Calculated properties

According to rev-vdW-DF2, HoHBr2 (space group P63/mmc) (remark: 4f levels left out) has a depth of a free layer's highest filled level below the vacuum's of 6.91 eV, a calculated excess of a free layer's least direct gap over its band gap of 0.11 eV, a calculated excess of a free layer's band gap over the crystal's of 0.41 eV and a step in the vacuum level across a free layer of 0.00 eV.
At the r²SCAN+rVV10 level, LaGeBr (space group R-3m) shows a depth of a free layer's highest filled level below the vacuum's of 4.12 eV, a step in the vacuum level across a free layer of 0.00 eV, a calculated excess of a free layer's band gap over the crystal's of 0.00 eV and a net moment of a free layer of 0 μB per nm².